| formula | symmetry | method | result | lab value |
|---|---|---|---|---|
| Y6SbAs2Te3 | #12 | r²SCAN+rVV10 | ΔE_hull 14 meV per atom; cohesive energy of the solid 5.23 eV per atom; DOS at the Fermi level 0.34 per eV per atom; unrenormalised electronic heat capacity coefficient 9.5 mJ/(mol K²); theoretical density 5.96 g/cm^3; spin-orbit-corrected formation energy per atom -1.682 eV per atom | - |
| Ag5Au6Zn | #12 | r2SCAN | ΔE_hull 42 meV per atom; cohesive energy of the solid 3.09 eV per atom; DOS at the Fermi level 0.29 per eV per atom; unrenormalised electronic heat capacity coefficient 8.2 mJ/(mol K²); theoretical density 14.41 g/cm^3; spin-orbit-corrected formation energy per atom -0.067 eV per atom | - |
| LaMg2Bi3 | #26 | r²SCAN+rVV10 | ΔE_hull 99 meV per atom; cohesive energy of the solid 3.10 eV per atom; DOS at the Fermi level 0.11 per eV per atom; unrenormalised electronic heat capacity coefficient 1.56 mJ/(mol K²); theoretical density 7.50 g/cm^3; spin-orbit-corrected formation energy per atom -0.512 eV per atom | - |
| ScMg2Pt9 | P4/mmm | r2SCAN | ΔE_hull 1 meV per atom; cohesive energy of the solid 5.67 eV per atom; DOS at the Fermi level 0.81 per eV per atom; unrenormalised electronic heat capacity coefficient 22.8 mJ/(mol K²); theoretical density 16.68 g/cm^3; spin-orbit-corrected formation energy per atom -0.759 eV per atom | - |
| La2AgAu2 | P4/mbm | r2SCAN | ΔE_hull 25 meV per atom; cohesive energy of the solid 4.23 eV per atom; DOS at the Fermi level 0.84 per eV per atom; unrenormalised electronic heat capacity coefficient 9.85 mJ/(mol K²); theoretical density 9.92 g/cm^3; spin-orbit-corrected formation energy per atom -0.736 eV per atom | - |
| Hf5Si4 | #193 | r2SCAN | ΔE_hull 91 meV per atom; cohesive energy of the solid 6.37 eV per atom; DOS at the Fermi level 0.36 per eV per atom; unrenormalised electronic heat capacity coefficient 7.56 mJ/(mol K²); theoretical density 10.54 g/cm^3; spin-orbit-corrected formation energy per atom -0.760 eV per atom | - |
| Ti2FeIr9 | #123 | r2SCAN | ΔE_hull 11 meV per atom; cohesive energy of the solid 7.06 eV per atom; DOS at the Fermi level 0.72 per eV per atom; unrenormalised electronic heat capacity coefficient 20.4 mJ/(mol K²); theoretical density 18.44 g/cm^3; spin-orbit-corrected formation energy per atom -0.547 eV per atom | - |
| Ba2MgAg3Al4 | P-4m2 | r2SCAN | ΔE_hull 107 meV per atom; cohesive energy of the solid 3.05 eV per atom; DOS at the Fermi level 0.63 per eV per atom; unrenormalised electronic heat capacity coefficient 14.8 mJ/(mol K²); theoretical density 4.97 g/cm^3 | - |
| Y3Mg3RhAu2 | #189 | r2SCAN | ΔE_hull 21 meV per atom; cohesive energy of the solid 4.00 eV per atom; DOS at the Fermi level 0.95 per eV per atom; unrenormalised electronic heat capacity coefficient 20.16 mJ/(mol K²); theoretical density 6.99 g/cm^3; spin-orbit-corrected formation energy per atom -0.717 eV per atom | - |
| LaY2Ni2B2N3 | #139 | r2SCAN | ΔE_hull 64 meV per atom; cohesive energy of the solid 6.06 eV per atom; DOS at the Fermi level 0.30 per eV per atom; unrenormalised electronic heat capacity coefficient 7.0 mJ/(mol K²); theoretical density 6.43 g/cm^3 | - |
| Y5NiS4 | #12 | r2SCAN | ΔE_hull 22 meV per atom; cohesive energy of the solid 5.60 eV per atom; DOS at the Fermi level 0.50 per eV per atom; unrenormalised electronic heat capacity coefficient 11.7 mJ/(mol K²); theoretical density 4.88 g/cm^3 | - |
| Sm2Fe17N3 | R-3m | r2SCAN | ΔE_hull 98 meV per atom; DOS at the Fermi level 0.39 per eV per atom; unrenormalised electronic heat capacity coefficient 20.2 mJ/(mol K²); theoretical density 7.71 g/cm^3; non-4f contribution to the total magnetic moment 44.59 μB per formula unit | density 7.67 g/cm³ |
| LiCaPt2Si2 | #164 | r2SCAN | ΔE_hull 3 meV per atom; cohesive energy of the solid 4.99 eV per atom; DOS at the Fermi level 0.35 per eV per atom; unrenormalised electronic heat capacity coefficient 4.98 mJ/(mol K²); theoretical density 7.91 g/cm^3; spin-orbit-corrected formation energy per atom -0.919 eV per atom | - |
| NbVSn | #107 | r2SCAN | ΔE_hull 87 meV per atom; cohesive energy of the solid 4.89 eV per atom; DOS at the Fermi level 0.43 per eV per atom; unrenormalised electronic heat capacity coefficient 3.03 mJ/(mol K²); theoretical density 8.27 g/cm^3; spin-orbit-corrected formation energy per atom -0.103 eV per atom | - |
| Cr5Mn6Al | #65 | r2SCAN | ΔE_hull 18 meV per atom; cohesive energy of the solid 3.41 eV per atom; DOS at the Fermi level 0.60 per eV per atom; unrenormalised electronic heat capacity coefficient 17.0 mJ/(mol K²); theoretical density 6.01 g/cm^3 | - |
| Ti2Zn3Al3 | #47 | r2SCAN | ΔE_hull 0.0 meV per atom; cohesive energy of the solid 3.47 eV per atom; DOS at the Fermi level 0.35 per eV per atom; unrenormalised electronic heat capacity coefficient 6.72 mJ/(mol K²); theoretical density 5.19 g/cm^3 | - |
| Li2Cu2PuSe4 | #12 | r2SCAN | ΔE_hull 21 meV per atom; cohesive energy of the solid 3.77 eV per atom; DOS at the Fermi level 0.31 per eV per atom; unrenormalised electronic heat capacity coefficient 6.48 mJ/(mol K²); theoretical density 6.22 g/cm^3; spin-orbit-corrected formation energy per atom -1.070 eV per atom | - |
| SrNi4Au8 | I4/mmm | r2SCAN | ΔE_hull 72 meV per atom; cohesive energy of the solid 3.83 eV per atom; DOS at the Fermi level 0.55 per eV per atom; unrenormalised electronic heat capacity coefficient 16.9 mJ/(mol K²); theoretical density 14.54 g/cm^3; spin-orbit-corrected formation energy per atom -0.159 eV per atom | - |
| Cu4Zn4Ga | I4/mmm | r2SCAN | ΔE_hull 72 meV per atom; cohesive energy of the solid 2.75 eV per atom; DOS at the Fermi level 0.23 per eV per atom; unrenormalised electronic heat capacity coefficient 4.77 mJ/(mol K²); theoretical density 8.43 g/cm^3 | - |
| ScRu2IrC | #123 | r2SCAN | ΔE_hull 68 meV per atom; cohesive energy of the solid 6.65 eV per atom; DOS at the Fermi level 0.29 per eV per atom; unrenormalised electronic heat capacity coefficient 3.40 mJ/(mol K²); theoretical density 11.16 g/cm^3; spin-orbit-corrected formation energy per atom -0.369 eV per atom | - |
| TaCo2Al5 | I4/mmm | r2SCAN | ΔE_hull 25 meV per atom; cohesive energy of the solid 4.85 eV per atom; DOS at the Fermi level 0.14 per eV per atom; unrenormalised electronic heat capacity coefficient 2.56 mJ/(mol K²); theoretical density 6.68 g/cm^3; spin-orbit-corrected formation energy per atom -0.426 eV per atom | - |
| La10In3Sb3 | #189 | r2SCAN | ΔE_hull 35 meV per atom; cohesive energy of the solid 4.22 eV per atom; DOS at the Fermi level 0.61 per eV per atom; unrenormalised electronic heat capacity coefficient 23.0 mJ/(mol K²); theoretical density 6.36 g/cm^3; spin-orbit-corrected formation energy per atom -0.840 eV per atom | - |
| YTiCo2 | P4/mmm | r2SCAN | ΔE_hull 64 meV per atom; cohesive energy of the solid 4.76 eV per atom; DOS at the Fermi level 0.46 per eV per atom; unrenormalised electronic heat capacity coefficient 4.32 mJ/(mol K²); theoretical density 6.58 g/cm^3 | - |
| LaPt3In2 | #62 | r2SCAN | ΔE_hull 0.0 meV per atom; cohesive energy of the solid 5.19 eV per atom; DOS at the Fermi level 0.34 per eV per atom; unrenormalised electronic heat capacity coefficient 4.80 mJ/(mol K²); theoretical density 13.04 g/cm^3; spin-orbit-corrected formation energy per atom -0.862 eV per atom | - |